fresnoite (Ba2TiSi2O8) | DFT-r2SCAN | volume of the unit cell (Z = 2): 381.4 Å³
WNi3 in P6_3/mmc, #194 | DFT-r2SCAN | volume of the unit cell: 92.99 Å³ | number of formula units Z: 2
Ru2IrO6 in P2_1/c, #14 | DFT-r2SCAN | volume of the unit cell: 568.6 Å³ | number of formula units Z: 6 | volume per atom: 10.53 Å³
NaCeS2 in R-3m | DFT-PBEsol | volume of the unit cell (hexagonal axes): 283.8 Å³ | number of formula units Z: 3 | volume per atom: 23.65 Å³
CsAgCl2 in Cmcm | r2SCAN+rVV10 | volume of the unit cell: 463.5 Å³ | number of formula units Z: 4
B2 RhY in Pm-3m, #221 | PET-OMAD-S (machine-learned potential) | volume of the unit cell (Z = 1): 38.61 Å³
Rb3Ca2CuCl9 in C2/m, #12 | r2SCAN+rVV10 | volume of the unit cell: 822.6 Å³ | number of formula units Z: 2
Ba4CoCuAg2N2 in I4/mmm | DFT-r2SCAN | volume of the unit cell (20 atoms): 485.9 Å³
TiV2WN2 in Imm2, #44 | r2SCAN+SOC | volume of the unit cell (12 atoms): 137.3 Å³ | volume per atom: 11.44 Å³
Ca3Mg2Cu2As4 in P-3m1, #164 | DFT-HSE06 | volume of the unit cell: 236.5 Å³ | number of atoms in the cell: 11
Sn2GeO4 in P2_1/c, #14 | r2SCAN+rVV10 | volume of the unit cell: 204.1 Å³ | number of formula units Z: 2
Ti3Mo3Ge2Si in P-62m, #189 | LAK | volume of the unit cell (9 atoms): 142.8 Å³
Na2ScSbSe2S2 in P2/m, #10 | DFT-PBEsol | volume of the unit cell: 180.4 Å³ | number of atoms in the cell: 8
Ba2Hf2As3Br3 in P-6m2, #187 | DFT-PBEsol | volume of the unit cell (Z = 1): 270.7 Å³
LiNb2O5 in Cmcm | DFT-r2SCAN | volume of the unit cell (Z = 4): 400.6 Å³
In3AsSe3 in P3m1, #156 | r2SCAN+rVV10 | volume of the unit cell (7 atoms): 193.8 Å³